| Crystal | Symmetry | System | Theory | Result |
|---|---|---|---|---|
| Rb2K2AgAuP2 | Pm | under biaxial strain of +1.5% in the (010) plane | M06 | calculated smallest direct gap 2.484 eV |
| PbClI | P4/nmm | - | r²SCAN-L | calculated smallest direct gap 2.998 eV |
| Al2Ga2PAs3 | F-43m | - | SCAN0 | calculated smallest direct gap 2.826 eV |
| Rb2Cu2STe | Amm2 | - | GGA-PBEsol | calculated smallest direct gap 1.318 eV |
| RbKAuAs | Ama2 | - | HSE | calculated smallest direct gap 1.591 eV |
| 2H-cuprous aluminate | - | under biaxial strain of -3.6% in the (11-20) plane | M11-L | calculated smallest direct gap 3.195 eV |
| Mg4Ge3Se5Te2 | R3m | under biaxial strain of -3% in the (0001) plane | HSE | calculated smallest direct gap 1.535 eV; strain-induced change in total energy 16.17 meV per atom; mean in-plane normal stress in the tension-positive convention -3.931 GPa |
| CdHg2STe2 (100) surface | Imm2 | d_slab = 4.5 Å | HISS+SOC | calculated smallest direct gap 1.882 eV |
| GaAl2PAs2 | Imm2 | - | GGA-PBEsol | calculated smallest direct gap 1.617 eV |
| InGaAl2N4 | P-42m | under biaxial strain of -1% in the (001) plane | DSH | calculated smallest direct gap 3.546 eV |
| Cs2HfBr5I | I4mm | - | r²SCAN+D3(BJ) | calculated smallest direct gap 3.161 eV |
| Te2Se | R3m | - | evGW@r²SCAN | calculated smallest direct gap 0.955 eV |